Simulation summary

We ran r2SCAN+rVV10 shifted to the HSE06 gap on Rb₂AgAsCl₆ [Fm3̄m] and found that its direct absorption coefficient at 589 nm is 0.00 per μm and its ideal PCE at 0.5 μm absorber thickness (direct transitions only) is 1.5 %. When Zr2Co2Ga [C2/c] is calculated with r2SCAN, the average volume per atom is 16.0 Å3/atom. We ran r2SCAN on AgZn₆Al₅ [C2/m] and found that its Ag-4d N(E_F) per eV per Ag atom is 0.058, its Zn-3d N(E_F) per eV per Zn atom is 0.010 and its Al-3p N(E_F) per eV per Al atom is 0.25. When CeZrF₇ [P2₁] is calculated with r2SCAN+U, the modulus of rigidity is 24.1 GPa, the tensile modulus is 61.5 GPa, the ν is 0.28, the theoretical density is 3.92 g/cm^3, the bulk modulus is 43.9 GPa and the elastic anisotropy (universal index) is 3.8. When a (001)-oriented Hf₃AlC surface [Cmcm] is calculated with r2SCAN, the E_surf is 2.14 J m-2. When Cd6SSe2Te3 [P3m1] is calculated with Stillinger-Weber (force field), the K_0 is 48 GPa. We ran r2SCAN on HfTa₂P [Cmcm] and found that its imaginary part of the interband dielectric function at 3 eV is 16 and its imaginary part of the interband dielectric function at 5 eV is 11. We ran r2SCAN on YOsPO [P4/nmm] and found that its L* is 71, its a* value is -5, its yellowness (b*) is 7 and its C* is 9.